Simulation summary

PtIrRhTi (space group Pmmm, No. 47)
functional: r²SCAN
energy above the convex hull: 7 meV atom⁻¹
cohesion energy: 6.56 eV atom⁻¹
density of states at the Fermi level: 0.43 per eV per atom
band-structure Sommerfeld coefficient γ_band: 4.04 mJ/(mol K²)
density: 15.57 g cm⁻³
ΔHf (incl. SOC): -0.824 eV atom⁻¹

Cu₂BaSi (space group R-3m, No. 166)
functional: r²SCAN
energy above the convex hull: 0.0 meV atom⁻¹
cohesion energy: 3.92 eV atom⁻¹
density of states at the Fermi level: 0.41 per eV per atom
band-structure Sommerfeld coefficient γ_band: 3.84 mJ/(mol K²)
density: 5.72 g cm⁻³

Bi₁₀Sr₁₁ (space group I4/mmm, No. 139)
functional: r2SCAN+rVV10
energy above the convex hull: 0.0 meV atom⁻¹
cohesion energy: 3.29 eV atom⁻¹
density of states at the Fermi level: 0.23 per eV per atom
band-structure Sommerfeld coefficient γ_band: 11.3 mJ/(mol K²)
density: 6.72 g cm⁻³
ΔHf (incl. SOC): -1.050 eV atom⁻¹

InCd₃La₄ (space group R-3m, No. 166)
functional: r²SCAN
energy above the convex hull: 5 meV atom⁻¹
cohesion energy: 3.11 eV atom⁻¹
density of states at the Fermi level: 0.94 per eV per atom
band-structure Sommerfeld coefficient γ_band: 17.84 mJ/(mol K²)
density: 6.83 g cm⁻³

Hf2TiNi3PdAs4 (space group Pm)
functional: r²SCAN
energy above the convex hull: 24 meV atom⁻¹
cohesion energy: 5.05 eV atom⁻¹
density of states at the Fermi level: 0.13 per eV per atom
band-structure Sommerfeld coefficient γ_band: 3.4 mJ/(mol K²)
density: 9.43 g cm⁻³
ΔHf (incl. SOC): -0.776 eV atom⁻¹

SnPt₇Sb₂ (space group I4/mmm, No. 139)
functional: r²SCAN
energy above the convex hull: 15 meV atom⁻¹
cohesion energy: 5.16 eV atom⁻¹
density of states at the Fermi level: 0.21 per eV per atom
band-structure Sommerfeld coefficient γ_band: 4.9 mJ/(mol K²)
density: 15.84 g cm⁻³
ΔHf (incl. SOC): -0.293 eV atom⁻¹

Mn₂Tl₃NaBr₉ (space group P-3m1, No. 164)
functional: r2SCAN+U+rVV10
energy above the convex hull: 79 meV atom⁻¹
density of states at the Fermi level: 0.12 per eV per atom
band-structure Sommerfeld coefficient γ_band: 4.3 mJ/(mol K²)
density: 5.49 g cm⁻³
ΔHf (incl. SOC): -1.036 eV atom⁻¹

La₆Sb₂PTe₃ (space group C2/m, No. 12)
functional: r2SCAN+rVV10
energy above the convex hull: 12 meV atom⁻¹
cohesion energy: 5.28 eV atom⁻¹
density of states at the Fermi level: 0.41 per eV per atom
band-structure Sommerfeld coefficient γ_band: 11.6 mJ/(mol K²)
density: 6.23 g cm⁻³
ΔHf (incl. SOC): -1.774 eV atom⁻¹

Ca2Pd3P4 (space group I4/mmm)
functional: r²SCAN
energy above the convex hull: 150 meV atom⁻¹
cohesion energy: 4.13 eV atom⁻¹
density of states at the Fermi level: 0.37 per eV per atom
band-structure Sommerfeld coefficient γ_band: 7.74 mJ/(mol K²)
density: 5.32 g cm⁻³

Pt₄Fe₃V₂ (space group C2/m, No. 12)
functional: r²SCAN
energy above the convex hull: 41 meV atom⁻¹
cohesion energy: 5.57 eV atom⁻¹
density of states at the Fermi level: 0.51 per eV per atom
band-structure Sommerfeld coefficient γ_band: 10.89 mJ/(mol K²)
density: 13.89 g cm⁻³
ΔHf (incl. SOC): -0.442 eV atom⁻¹

Y₃Ca₂Se₆ (space group C2/m, No. 12)
functional: r2SCAN+rVV10
energy above the convex hull: 3 meV atom⁻¹
cohesion energy: 5.30 eV atom⁻¹
density of states at the Fermi level: 0.24 per eV per atom
band-structure Sommerfeld coefficient γ_band: 6.3 mJ/(mol K²)
density: 4.67 g cm⁻³

Cu₃RhZr₄ (space group R-3m, No. 166)
functional: r²SCAN
energy above the convex hull: 54 meV atom⁻¹
cohesion energy: 5.28 eV atom⁻¹
density of states at the Fermi level: 0.84 per eV per atom
band-structure Sommerfeld coefficient γ_band: 15.76 mJ/(mol K²)
density: 7.86 g cm⁻³